Computed values

We ran r2SCAN+rVV10 on MnFeTe2 [P-4m2, tetragonal] and found that its V/N is 27 Å³ per atom. When AuAgO2 [Pmna] is calculated with DFT (PBEsol), the V/N is 15 Å³ per atom. When Y12Pd5In [Immm, orthorhombic] is calculated with r2SCAN meta-GGA, the V/N is 26 Å³ per atom. We ran r2SCAN meta-GGA on LaNi3Tc4O12 [Im-3, cubic] and found that its V/N is 11 Å³ per atom. When Mg4TiSnO8 [P-1, triclinic] (-1.5% biaxial strain in the (001) plane) is calculated with PET-OMat-S (machine-learned potential), the V/N is 12 Å³ per atom. When VWNi8 [Pmmn, orthorhombic] (2 + 2 superlattice) is calculated with r2SCAN meta-GGA, the V/N is 11 Å³ per atom. When Hf2Si3Bi2 [P21/m] is calculated with r2SCAN+rVV10, the V/N is 22 Å³ per atom. When Ta2CrRu [P4/mmm] is calculated with r2SCAN meta-GGA, the V/N is 15 Å³ per atom. When Li11MgFe12Se12S12 [C2] is calculated with r2SCAN+rVV10, the V/N is 21 Å³ per atom. When Cd2HgZnS4 [Pm] (+3% biaxial strain in the (001) plane) is calculated with DFT-LDA, the V/N is 24 Å³ per atom. We ran r2SCAN meta-GGA on Mg5AuIn [P4/mmm, tetragonal] and found that its V/N is 22 Å³ per atom. When K2Na5F [P-3m1, trigonal] is calculated with r2SCAN meta-GGA, the V/N is 36 Å³ per atom.